First-principles data

## Ba2PbOs3O12 (space group Cm)
HSE06 hybrid DFT results
calculated band-gap energy: 0.58 eV

## SrCoMoN3 (space group C2/m)
r2SCAN meta-GGA results
calculated band-gap energy: 0.00 eV